Computed values

r²SCAN+U predicts that MnInBO5 (C2/c) has a net magnetization of 0.00 μB per atom.
r²SCAN+rVV10 gives BiGaV2S6 (P21/m) a net magnetization of 0.00 μB per atom.
r²SCAN gives Ca9Bi3N2 (P-3m1) a net magnetization of 0.00 μB per atom.
r²SCAN predicts that zinc gallium sulfide (P-42m) has a net magnetization of 0.00 μB per atom.
r²SCAN+U+rVV10 predicts that Tl3SrMn2Cl9 (P-3m1) has a net magnetization of 0.00 μB per atom.
PBEsol predicts that TaNbV16N18 (P-6m2) has a net magnetization of 0.00 μB per atom.
PBEsol gives TiCo (Pm-3m) (+2% biaxial strain in the (110) plane) a net magnetization of 0.35 μB per atom.
HSE06 gives SrCa2In2N4 (P21/m) a net magnetization of 0.00 μB per atom.
r²SCAN+rVV10 predicts that Nb5Sn2Te2 (C2/m) has a net magnetization of 0.00 μB per atom.
r²SCAN gives Tl4PbBi3 (P3m1) a net magnetization of 0.00 μB per atom.
r²SCAN gives chromium(III) nitride (Cmcm) a net magnetization of 0.00 μB per atom.
r²SCAN+rVV10 predicts that V2Au3P3 (C2/m) has a net magnetization of 0.00 μB per atom.
r²SCAN gives SrNi2Ir (R3m) a net magnetization of 0.21 μB per atom.
v2-sregTM predicts that CrRh4 (I4/m) has a net magnetization of 0.34 μB per atom.
r²SCAN+rVV10 predicts that cesium magnesium triiodide (P63/mmc) has a net magnetization of 0.00 μB per atom.
r²SCAN+U gives BaMoF5 (C2/c) a net magnetization of 0.00 μB per atom.
r²SCAN+U gives Li5Ni3Mn2O10 (P-1) a net magnetization of 0.00 μB per atom.
r²SCAN gives potassium hexafluororuthenate(V) (R-3m) a net magnetization of 0.00 μB per atom.
r²SCAN gives Fe2Pt3 (Fdd2) a net magnetization of 1.55 μB per atom.
r²SCAN predicts that Mn3B (Cmcm) has a net magnetization of 0.00 μB per atom.
r²SCAN+U gives Sr3Cu2Tc3O10 (P1) a net magnetization of 0.00 μB per atom.
r²SCAN+U gives pyrochlore Tl2Mn2O7 a net magnetization of 0.55 μB per atom. Measurements on Tl2Mn2O7 (Fd-3m) find a saturation moment per atom of 0.498 μB (pyrochlore).
PBEsol gives Fe3Co4Ge (P4/mmm) a net magnetization of 1.78 μB per atom.
r²SCAN gives Sr3Cu2O6 (I4/mmm) a net magnetization of 0.00 μB per atom.